Calculated properties

crystal	space group	case	functional	result
ordered Cd₀.₂₅Zn₀.₇₅S	P3m1	-	GGA-PBEsol	lowest zone-center optical phonon frequency (negative if imaginary) 42.00 cm^-1; average κ_L at 300 K 11.18 W/m-K; κ_L perpendicular to c at 300 K 12.71 W/m-K; lattice thermal conductivity κ_L along c at 300 K 8.095 W/m-K; orientation-averaged phonon thermal conductivity at 300 K for isotopically pure material 11.91 W/m-K
W2SiGe	Pmmm	on the lattice of Ti2SiGe	PET-OMAD-S (machine-learned potential)	lowest zone-center optical phonon frequency (negative if imaginary) -80.47 cm^-1
SnZnRb₂Te₄	I4̄2m	-	PBE0	lowest zone-center optical phonon frequency (negative if imaginary) 46.22 cm^-1
HfSnSiGeO₇	P1	-2.4% [001] uniaxial strain	GGA-PBEsol	lowest zone-center optical phonon frequency (negative if imaginary) 64.84 cm^-1; average high-frequency dielectric constant 4.332; static refractive index n(0) averaged over directions 2.081
Al3BAs3Sb	P3m1	-	MACE-MPA-0 (machine-learned potential)	lowest zone-center optical phonon frequency (negative if imaginary) 52.00 cm^-1
SnMoS2Se2	P3m1	-	r²SCAN+rVV10	lowest zone-center optical phonon frequency (negative if imaginary) 16.44 cm^-1
L12 Ni₃Pt	-	-	r²SCAN	lowest zone-center optical phonon frequency (negative if imaginary) 151.9 cm^-1
Zn₂CdSTe₂	I4̄m2	-1.5% [001] uniaxial strain	vdW-DF-C09	lowest zone-center optical phonon frequency (negative if imaginary) 26.74 cm^-1